Compound, Symmetry, Theory, Result
Ca3Ir4Ga7, "C2/m, no. 12", r²SCAN, energy above hull 81 meV/atom; cohesive energy 4.50 eV/atom; states at Fermi level 0.39 per eV per atom; unenhanced Sommerfeld coefficient 13.0 mJ/(mol K²); density 8.94 g/cm³; formation energy with spin-orbit coupling -0.580 eV/atom
Cu2Zn5Ga12, "C2/m, no. 12", r²SCAN, energy above hull 115 meV/atom; cohesive energy 2.51 eV/atom; states at Fermi level 0.27 per eV per atom; unenhanced Sommerfeld coefficient 12.2 mJ/(mol K²); density 6.57 g/cm³